- HO3PoRb [P-1, No. 2]: r2SCAN shifted to the HSE06 gap n(589 nm) at 13° from the b axis 1.84, real part of the refractive index at 589 nm with the electric field 43° off the a axis 1.95, real part of the refractive index at 589 nm with the electric field 47° off the a axis 1.97
- CaEuH2I2 [P4mm, No. 99]: r2SCAN+rVV10 shifted to the HSE06 gap ordinary index no at 589 nm (E ⊥ c) 2.16, refractive index along the c axis at 589 nm 2.12
- Cr2NiO8Sr [R-3, No. 148]: r2SCAN+U shifted to the HSE06 gap ordinary index no at 589 nm (E ⊥ c) 2.34, refractive index along the c axis at 589 nm 2.26
- Br8CeCo2Cs [R-3, No. 148]: r2SCAN+U+rVV10 shifted to the HSE06 gap ordinary index no at 589 nm (E ⊥ c) 1.78, refractive index along the c axis at 589 nm 1.80